{"formula": "CaCuAs2", "sg": "Pnma", "xc": "r2SCAN meta-GGA", "plasma frequency [eV]": 3.19, "rms Fermi velocity [×10⁵ m/s]": 3.93, "resistivity times mean free path [×10⁻¹⁶ Ω m²]": 19.6, "lowest plasma frequency [eV]": 2.11, "highest plasma frequency [eV]": 3.78, "resistivity times mean free path along best axis [×10⁻¹⁶ Ω m²]": 14.2}
{"formula": "monoclinic Mg3Pd2Sn2", "sg": "C2/m", "xc": "r2SCAN meta-GGA", "plasma frequency [eV]": 4.97, "rms Fermi velocity [×10⁵ m/s]": 8.07, "resistivity times mean free path [×10⁻¹⁶ Ω m²]": 16.9, "lowest plasma frequency [eV]": 4.27, "highest plasma frequency [eV]": 5.42, "resistivity times mean free path along best axis [×10⁻¹⁶ Ω m²]": 15.3}